PBE predicts that NaCl-type indium monotelluride has a cell volume of 248.7 Å³ and a number of formula units Z of 4. r2SCAN+rVV10 gives SnGe8C7 (P3m1) a unit cell volume (16 atoms) of 231.1 Å³.